Simulation summary

r²SCAN+U, scaled to measurement predicts that Tl2CdZnF6 (space group P2/c) has a r2SCAN+U-derived photon energy of Mn(II) emission of 2.03 eV. r²SCAN+U, scaled to measurement gives SrCaSn2O6 (space group Pmc21) a r2SCAN+U-derived photon energy of Mn(II) emission of 2.01 eV. r²SCAN+U, scaled to measurement predicts that Ca4Ta2O9 (space group P-3c1) has a r2SCAN+U-derived photon energy of Mn(II) emission of 1.98 eV. r²SCAN+U, scaled to measurement predicts that CaAgF3 (space group R3c) has a r2SCAN+U-derived photon energy of Mn(II) emission of 2.13 eV.